DFT results

| Formula | Symmetry | Case | measured | Functional | Remark | Result |
|---|---|---|---|---|---|---|
| orthorhombic Cs2ZnBrCl3 | Pnma, No. 62 | - | - | HSEsol | - | theoretical direct gap E_g^dir 5.81 eV; D_calc 3.63 g/cm3 |
| cubic TlAg4VO4 | F-43m, No. 216 | - | - | r2SCAN+rVV10 | - | net magnetic moment μ 0.00 μB/atom |
| LaAlO3 | I4/mcm | +3% biaxial strain in the (001) plane | unstrained LaAlO3 (perovskite, R-3c): band gap = 5.6 eV | WC | - | theoretical minimum direct band gap 3.852 eV |
| cubic Li2BeH4 | Fd-3m, No. 227 | - | - | r2SCAN meta-GGA | - | D_calc 0.87 g/cm3; decomposition energy ΔE_d (compound minus competing phases) 81 meV atom⁻¹; atomization energy per atom 2.60 eV atom⁻¹ |
| tetragonal TiCo2PdSi8 | P4/mmm, No. 123 | - | - | DFT-LDA | - | DOS near E_F (about ±0.4 eV) 0.333 states/eV per atom |
| cubic Zn2SmNd | Fm-3m, No. 225 | - | - | DFT (PBEsol) | - | volume 23.5 Å³/atom |
| mullite-type Bi2Al4O9 | - | neutral point defect Vac_Al (6-fold site), calculated in a cell of 30 atoms | - | DFT-LDA | doubtful: the moment doesn't fit the electron count, so bands are partly filled on this k-mesh | net μ_spin per cell 2.647 μ_B; largest on-site spin moment 0.494 μ_B |
| orthorhombic ZnBe4O5 | Cmc2_1, No. 36 | - | - | HSE06 hybrid DFT | - | theoretical bandgap energy 6.63 eV |